Calculated properties

Calculations on cubic Ba2FeBiO6 (Fm-3m) with PBEsol+DMFT (remark: not the ground state) yield a highest long-lived on-site d-electron moment in the paramagnetic (PM) phase of 3.322 μ_B and a largest instantaneous d-shell magnetic moment of 3.533 μ_B.